Computed values

YAu2In (space group Fm-3m, #225) (using the ZrAu2In cell parameters) was studied in SevenNet-l3i5 (machine-learned potential), where its lowest optical phonon frequency at Γ (imaginary shown as negative) equals 64.36 cm-1. Cd2CoSn (space group P63/mmc) was studied in PBEsol, where its lowest optical phonon frequency at Γ (imaginary shown as negative) equals 62.86 cm-1. Within vdW-DF-cx+U, LaPdSb (space group F-43m, #216) is found to have a lowest optical phonon frequency at Γ (imaginary shown as negative) of 115.1 cm-1. Within r2SCAN, Pb3Sn3Se2Te4 (space group C2/m, #12) (under biaxial strain of +1.5% in the (010) plane) is found to have a lowest optical phonon frequency at Γ (imaginary shown as negative) of -46.25 cm-1.